Simulation summary

- NiS2 (100) [Pnnm], 18.1-Å-thick slab: PBEsol+DMFT Sommerfeld constant 9.420 mJ/(mol K²)
- Mg2SnTi [P4/mmm]: PBEsol+DMFT Sommerfeld constant 9.408 mJ/(mol K²)
- Ga2Ru2Sc (100) [P4/mbm], 3.5-Å-thick slab: PBEsol+DMFT Sommerfeld constant 7.010 mJ/(mol K²)
- AuCoSn4 [P4/mmm]: PBEsol+DMFT Sommerfeld constant 7.668 mJ/(mol K²)
- In2Ni [I4/mcm]: PBEsol+DMFT Sommerfeld constant 3.138 mJ/(mol K²)
- RuPb2 [P4/mmm]: PBEsol+DMFT Sommerfeld constant 4.476 mJ/(mol K²)
- Ti3Pt2PdCu2Al [Amm2]: PBEsol+DMFT Sommerfeld constant 27.549 mJ/(mol K²)
- HfSiTi [P4/nmm], +0.8% strain applied along the [110] axis: PBEsol+DMFT Sommerfeld constant 7.314 mJ/(mol K²)